DFT results

NaFeF3 [Pnma]; r²SCAN+U; one-dimensional r.m.s. amplitude of vibration of sodium atoms at 298 K 0.134 Å; one-dimensional r.m.s. amplitude of vibration of iron atoms at 298 K 0.089 Å; one-dimensional r.m.s. amplitude of vibration of fluorine atoms at 298 K 0.128 Å
Ir₂LaSi₄ [Pnma]; DFT (r2SCAN); Drude plasma energy ħΩ_p 3.02 eV; square root of the mean-square Fermi velocity 5.46 ×10⁵ m/s; product of electrical resistivity ρ and carrier mean free path λ 30.3 ×10⁻¹⁶ Ω m²; ħω_p,min 1.64 eV; ħω_p (max) 4.50 eV; best-axis ρλ 14.0 ×10⁻¹⁶ Ω m²
barium diselenide (BaSe₂) [C2/c]; hybrid DFT (HSE06); computed electronic band gap 1.59 eV
LaAu6In [Pmm2]; DFT (r2SCAN); occupation n_5d per La atom 2.0; La 5d-band center vs. E_F (occupied states) -3.16 eV; occupation n_4f per La atom 0.2; La 4f-band center vs. E_F (occupied states) -2.63 eV; occupation n_5d per Au atom 9.7; Au 5d-band center vs. E_F (occupied states) -4.60 eV
K₂PbSe₂O₆ [R3̄m]; DFT (r2SCAN); electron density-of-states effective mass 0.50 m_e; CB effective density of states at room temperature 8.7e+18 cm^-3; CB1–CB2 separation 0.68 eV; m_h* 3.4 m_e; density-of-states mass m_d* for holes 11 m_e; valence band effective density of states N_v at room temperature 8.6e+20 cm^-3
K5HCl4 [Immm]; r²SCAN+rVV10 shifted to the HSE06 gap; direct-transition absorption onset at α = 1 × 10⁴ cm⁻¹ 5.32 eV; computed onset energy in excess of the band gap E_g 0.49 eV; direct-transition absorption onset at α = 10 × 10⁴ cm⁻¹ 5.49 eV; direct absorption coefficient at 589 nm 0.00 per μm; η_max of an ideal 0.5 μm thick solar cell (direct transitions only) 0.0 %
SiPO₅H [C2/c]; DFT (r2SCAN); m_e* (4° from [001]) 0.47 m_e; conduction-band effective mass 4° off the bc-plane normal 0.49 m_e; electron mass parallel to the b-axis 0.51 m_e
SbS₂ [P2₁]; r²SCAN+rVV10; E_hull 21 meV atom⁻¹; cohesion energy 3.23 eV per atom; density 4.28 g/cm³; ΔH_f (incl. SOC) -0.237 eV per atom